| Crystal | Symmetry | Theory | Result |
|---|---|---|---|
| MoVSeTe3 | P3m1 | rVV10 | cell volume (Z = 2) 301.8 Å³; volume per atom 25.15 Å³ |
| Mn3Cu3SbAs2 | P-62m | DFT (r2SCAN) | unit cell volume (9 atoms) 145.9 Å³ |
| MgMoPt6 | P4/mmm | DFT (r2SCAN) | conventional cell volume (Z = 1) 121.7 Å³ |
| C2H2BF3IN | P21/c | r2SCAN+rVV10 | cell volume V (40 atoms) 551.2 Å³ |
| NaCuHgSnSe4 | I-4 | vdW-DF-C09 | unit cell volume (Z = 2) 439.9 Å³; volume per atom 27.49 Å³ |
| LiErTe2 | R-3m | r2SCAN+rVV10 | cell volume V (hexagonal axes, 12 atoms) 335.2 Å³ |
| Sc2Pt6B | Fm-3m | DFT-PBEsol | volume of the unit cell (Z = 4) 538.2 Å³; volume per atom 14.95 Å³ |
| Ag2CuAl2 | R3m | SevenNet-l3i5 (machine-learned potential) | unit cell volume (hexagonal axes, Z = 3) 240.6 Å³; volume per atom 16.04 Å³ |
| hcp Re | P63/mmc | PET-MAD-S 1.6 (machine-learned potential) | unit cell volume (2 atoms) 29.45 Å³ |
| ZrNi4Au | F-43m | DFT-PBEsol | cell volume 306.7 Å³; number of formula units Z 4 |
| alumotantite (aluminium tantalate) | - | PET-MAD-S 1.6 (machine-learned potential) | conventional cell volume (24 atoms) 240.5 Å³; volume per atom 10.02 Å³ |
| CoPS (cobalt phosphosulphide) | P21/c | PET-OMat-S (machine-learned potential) | unit cell volume (Z = 4) 163.2 Å³ |
| YSc3Al4Si4 | Cm | DFT (r2SCAN) | volume of the unit cell 427.9 Å³; number of formula units Z 2; volume per atom 17.83 Å³ |
| Na2MgCl4 | Cmmm | SevenNet-l3i5 (machine-learned potential) | conventional cell volume (14 atoms) 350.8 Å³ |
| Al3BAs3Sb | Amm2 | PET-OMat-S (machine-learned potential) | unit-cell volume (Z = 2) 358.7 Å³ |
| Ti4NbC3N2 | R3m | DFT (r2SCAN) | volume of the unit cell (hexagonal axes) 303.3 Å³; number of formula units Z 3; volume per atom 10.11 Å³ |